CuAl3As2Se2 [P-4m2, No. 115] by r2SCAN => linear CTE α_avg (300 K) 6.375 ppm/°C, Grüneisen coefficient at a temperature of 300 K 0.843, CP(T = 300 K) 180.48 J/(mol K), third-law entropy at 298.15 K 239.04 J/(mol K)
zinc-blende AlAs [F-43m] by PET-OMAD-S (machine-learned potential) => linear CTE α_avg (300 K) 3.876 ppm/°C, Grüneisen coefficient at a temperature of 300 K 0.489, CP(T = 300 K) 44.38 J/(mol K), third-law entropy at 298.15 K 56.34 J/(mol K) [measured: linear thermal expansion coefficient = 5.2 10⁻⁶/K (300 K), Grüneisen parameter = 0.66 (high-temperature value, thermal expansion), heat capacity = 10.95 cal/(mol K) (298 K), standard entropy = 60.2 J/(mol K) (cubic, 298 K)]
Y2CuAu [Fm-3m, No. 225] by r2SCAN => linear CTE α_avg (300 K) 12.77 ppm/°C, Grüneisen coefficient at a temperature of 300 K 1.762, CP(T = 300 K) 101.24 J/(mol K), third-law entropy at 298.15 K 188.04 J/(mol K)
HfNi2Si2 [Fmmm, No. 69] by PBEsol => linear CTE α_avg (300 K) 8.596 ppm/°C, Grüneisen coefficient at a temperature of 300 K 1.780, CP(T = 300 K) 111.55 J/(mol K), third-law entropy at 298.15 K 130.60 J/(mol K)
YAl [Pm-3m] by r2SCAN => linear CTE α_avg (300 K) 12.16 ppm/°C, Grüneisen coefficient at a temperature of 300 K 1.467, CP(T = 300 K) 47.88 J/(mol K), third-law entropy at 298.15 K 65.98 J/(mol K)
SiTe2 [I-42d] by PBEsol => linear CTE α_avg (300 K) 10.14 ppm/°C, Grüneisen coefficient at a temperature of 300 K 0.419, CP(T = 300 K) 69.42 J/(mol K), third-law entropy at 298.15 K 123.45 J/(mol K)
SrMg2As2 [C2/m, No. 12] by PBEsol => linear CTE α_avg (300 K) 13.36 ppm/°C, Grüneisen coefficient at a temperature of 300 K 1.292, CP(T = 300 K) 118.65 J/(mol K), third-law entropy at 298.15 K 163.60 J/(mol K)
fcc Au by PBEsol => linear CTE α_avg (300 K) 14.66 ppm/°C, Grüneisen coefficient at a temperature of 300 K 3.192, CP(T = 300 K) 25.75 J/(mol K), third-law entropy at 298.15 K 48.13 J/(mol K) [measured: linear thermal expansion coefficient = 14 10⁻⁶/K (bonding wire), Grüneisen parameter = 2.97, heat capacity = 25.4 J/(mol K) (bulk), standard entropy = 11.3 cal/(mol K) (single crystal, 298 K)]
Y2SbAs [P4/mmm] by PET-OMAD-S (machine-learned potential) => linear CTE α_avg (300 K) 10.81 ppm/°C, Grüneisen coefficient at a temperature of 300 K 1.589, CP(T = 300 K) 97.52 J/(mol K), third-law entropy at 298.15 K 150.76 J/(mol K)
rock-salt YSb [Fm-3m, No. 225] by r2SCAN => linear CTE α_avg (300 K) 10.47 ppm/°C, Grüneisen coefficient at a temperature of 300 K 1.503, CP(T = 300 K) 49.14 J/(mol K), third-law entropy at 298.15 K 78.18 J/(mol K)
RuTi [R-3m, No. 166] by PET-OMAD-S (machine-learned potential) => linear CTE α_avg (300 K) 7.693 ppm/°C, Grüneisen coefficient at a temperature of 300 K 1.772, CP(T = 300 K) 46.16 J/(mol K), third-law entropy at 298.15 K 53.66 J/(mol K)
scheelite-type BaWO4 [I4_1/a, No. 88] by PBEsol => linear CTE α_avg (300 K) 12.03 ppm/°C, Grüneisen coefficient at a temperature of 300 K 1.146, CP(T = 300 K) 118.20 J/(mol K), third-law entropy at 298.15 K 156.06 J/(mol K) [measured: linear thermal expansion coefficient = 23 10⁻⁶/K (tetragonal, along c), heat capacity = 133.8 J/(mol K) (298 K), standard entropy = 154.1 J/(mol K) (298 K)]
alpha-Ti [P6_3/mmc, No. 194] by r2SCAN => linear CTE α_avg (300 K) 7.153 ppm/°C, Grüneisen coefficient at a temperature of 300 K 1.098, CP(T = 300 K) 24.09 J/(mol K), third-law entropy at 298.15 K 30.62 J/(mol K) [measured: linear thermal expansion coefficient = 8.4 10⁻⁶/K (hcp, 298 K), Grüneisen parameter = 1.09 (zero-pressure value), heat capacity = 25 J/(mol K) (α (hcp), 298 K), standard entropy = 30.6 J/(mol K) (298 K)]
wurtzite AlP by r2SCAN => linear CTE α_avg (300 K) 2.859 ppm/°C, Grüneisen coefficient at a temperature of 300 K 0.471, CP(T = 300 K) 40.96 J/(mol K), third-law entropy at 298.15 K 40.84 J/(mol K) [measured: AlP (zinc blende, F-43m): linear thermal expansion coefficient = 4.5 10⁻⁶/K, standard entropy = 47 J/(mol K) (298 K); AlP (zincblende, F-43m): heat capacity = 42 J/(mol K) (298.15 K)]
CdCN2 [R-3m] by r2SCAN => linear CTE α_avg (300 K) 9.688 ppm/°C, Grüneisen coefficient at a temperature of 300 K 1.229, CP(T = 300 K) 70.04 J/(mol K), third-law entropy at 298.15 K 83.24 J/(mol K)
Y4CuIr3 [Im-3m, No. 229] by PBEsol => linear CTE α_avg (300 K) 9.425 ppm/°C, Grüneisen coefficient at a temperature of 300 K 1.717, CP(T = 300 K) 198.64 J/(mol K), third-law entropy at 298.15 K 324.48 J/(mol K)
rock-salt TiN [Fm-3m, No. 225] by PET-OMAD-S (machine-learned potential) => linear CTE α_avg (300 K) 5.561 ppm/°C, Grüneisen coefficient at a temperature of 300 K 1.445, CP(T = 300 K) 36.74 J/(mol K), third-law entropy at 298.15 K 30.28 J/(mol K) [measured: linear thermal expansion coefficient = 9.2 10⁻⁶/K (cubic), heat capacity = 37.07 J/(mol K) (rock-salt, 298 K), standard entropy = 7.24 cal/(mol K) (NaCl type, 298 K)]
PdAl2 [Fm-3m] by r2SCAN => linear CTE α_avg (300 K) 9.360 ppm/°C, Grüneisen coefficient at a temperature of 300 K 1.536, CP(T = 300 K) 69.99 J/(mol K), third-law entropy at 298.15 K 85.77 J/(mol K)
AgAl [Pmmn] by PBEsol => linear CTE α_avg (300 K) 17.06 ppm/°C, Grüneisen coefficient at a temperature of 300 K 2.213, CP(T = 300 K) 48.86 J/(mol K), third-law entropy at 298.15 K 68.48 J/(mol K)
rutile GeO2 [P4_2/mnm, No. 136] by PBEsol => linear CTE α_avg (300 K) 5.596 ppm/°C, Grüneisen coefficient at a temperature of 300 K 1.224, CP(T = 300 K) 52.38 J/(mol K), third-law entropy at 298.15 K 42.33 J/(mol K) [measured: linear thermal expansion coefficient = 4.51 10⁻⁶/K (tetragonal, 300 K, directional average), Grüneisen parameter = 1.166 (rutile, 293 K, thermal, from Hill average bulk modulus, ultrasonic pulse), heat capacity = 50.166 J/(mol K) (crII, 298.15 K), standard entropy = 39.748 J/(mol K) (tetragonal, 298 K)]
Nb3Pd [Pm-3n, No. 223] by r2SCAN => linear CTE α_avg (300 K) 6.646 ppm/°C, Grüneisen coefficient at a temperature of 300 K 1.665, CP(T = 300 K) 99.28 J/(mol K), third-law entropy at 298.15 K 143.40 J/(mol K)
hexagonal close-packed Ru by PET-OMAD-S (machine-learned potential) => linear CTE α_avg (300 K) 5.629 ppm/°C, Grüneisen coefficient at a temperature of 300 K 1.919, CP(T = 300 K) 23.17 J/(mol K), third-law entropy at 298.15 K 26.81 J/(mol K) [measured: linear thermal expansion coefficient = 6.4 10⁻⁶/K (298 K), heat capacity = 24.1 J/(mol K) (hexagonal, 298 K), standard entropy = 6.82 cal/(mol K) (298 K, low-temperature calorimetry)]
ordered Na2Se0.75S0.25 [Pm-3m, No. 221] by PET-OMAD-S (machine-learned potential) => linear CTE α_avg (300 K) 30.14 ppm/°C, Grüneisen coefficient at a temperature of 300 K 1.483, CP(T = 300 K) 74.61 J/(mol K), third-law entropy at 298.15 K 109.53 J/(mol K)
B2 CaPd by PET-OMAD-S (machine-learned potential) => linear CTE α_avg (300 K) 18.72 ppm/°C, Grüneisen coefficient at a temperature of 300 K 1.746, CP(T = 300 K) 49.58 J/(mol K), third-law entropy at 298.15 K 84.70 J/(mol K)